Computed values

Formula & Symmetry & Method & Result \\
\hline
C12H14O2 & P-1, No. 2 & r²SCAN+rVV10 & electron density-of-states effective mass 5.8 m_e; effective density of states at the conduction band edge at room temperature 3.5e+20 cm^-3; energy of the next conduction band above the lowest one 0.08 eV; effective mass of holes 6.2 m_e; m_h* (DOS) 6.7 m_e; 300 K effective density of valence-band states N_V 4.3e+20 cm^-3 \\
ZnSnF4 & P1 & r2SCAN & electron density-of-states effective mass 1.6 m_e; effective density of states at the conduction band edge at room temperature 5e+19 cm^-3; energy of the next conduction band above the lowest one 0.33 eV; effective mass of holes 2.0 m_e; m_h* (DOS) 4.2 m_e; 300 K effective density of valence-band states N_V 2.2e+20 cm^-3 \\
Ba2Zn2As2O & C2/m, No. 12 & r2SCAN & electron density-of-states effective mass 0.43 m_e; effective density of states at the conduction band edge at room temperature 7.2e+18 cm^-3; energy of the next conduction band above the lowest one 1.07 eV; effective mass of holes 0.59 m_e; m_h* (DOS) 1.4 m_e; 300 K effective density of valence-band states N_V 4.4e+19 cm^-3 \\
Ba3Al2UO8 & P-3m1 & r²SCAN+U & electron density-of-states effective mass 17 m_e; effective density of states at the conduction band edge at room temperature 1.8e+21 cm^-3; gap to the next-higher conduction band in the same spin channel 0.00 eV; exchange splitting between the conduction band minima of the two spin channels 0.61 eV; effective mass of holes 6.9 m_e; m_h* (DOS) 4.6 m_e \\